{"formula": "Pt2Se2Y7", "sg": "No. 44", "xc": "r²SCAN", "states at the Fermi level [per eV per atom]": 0.72}
{"formula": "Cu3Y", "sg": "No. 59", "xc": "r²SCAN", "states at the Fermi level [per eV per atom]": 0.61}
{"formula": "K", "sg": "No. 63", "xc": "r²SCAN", "states at the Fermi level [per eV per atom]": 0.74}
{"formula": "GaIn3Mg", "sg": "No. 2", "xc": "r²SCAN", "states at the Fermi level [per eV per atom]": 0.36}
{"formula": "WAlGe", "sg": "P3212", "xc": "r²SCAN", "states at the Fermi level [per eV per atom]": 0.58}
{"formula": "AsMnPd2", "sg": "No. 225", "xc": "r²SCAN", "states at the Fermi level [per eV per atom]": 0.39}
{"formula": "Al2Ba2Sn5", "sg": "No. 123", "xc": "r²SCAN", "states at the Fermi level [per eV per atom]": 0.45}
{"formula": "SrCoP", "sg": "P4/nmm", "xc": "r²SCAN+rVV10", "states at the Fermi level [per eV per atom]": 0.41}